First-principles data

1. (100)-oriented As1 In5 Sb4 surface (I-4, tetragonal), 20.3 Å film: GAM (remark: doubtful: it includes the strain energy of another functional's geometry) γ_surf 0.43 J/m2
2. (100)-oriented Cd2 Mg1 S2 Se1 surface (Imm2, orthorhombic), 10.4 Å film: r2SCAN+SOC γ_surf 0.50 J/m2
3. (010)-oriented Ge1 Sn2 surface (C2/m, monoclinic): DFT (r2SCAN) γ_surf 0.79 J/m2
4. (10-10)-oriented C1 Hf6 N2 surface (P-31m, trigonal): DFT (r2SCAN) γ_surf 2.21 J/m2
5. Y2AgHg (Fm-3m), (110) surface: DFT (r2SCAN) γ_surf 1.04 J/m2
6. (210)-oriented Cd4 O1 S3 surface (P-43m, cubic): DFT (r2SCAN) (remark: perhaps lowered by a distortion) γ_surf 0.58 J/m2
7. (310)-oriented In4 Li3 Y1 surface (Im-3m, cubic): r2SCAN+rVV10 γ_surf 0.94 J/m2
8. (001)-oriented Au1 Ba1 Sc1 Te3 surface (P21/m, monoclinic), Te termination above Te and Sc: r2SCAN+rVV10 γ_surf 0.42 J/m2